First-principles data

We ran derived from AFQMC on cohesion (with the RPA's size correction) on BaAl₂O(BO₃)₂ in R32 and found that its correlation part of the cohesive energy is 1.71 eV/atom.